DFT results

HfNbO4 [I41md], start: r²SCAN
functional: spin-polarised G0W0 from r2SCAN (with r2SCAN+U's spin-orbit coupling added)
splitting of the conduction edge between the spins by G0W0 from r2SCAN with spin-orbit coupling: 0.00 eV
margin from the conduction edge up to the lowest empty d level by G0W0 from r2SCAN with spin-orbit coupling: 0.00 eV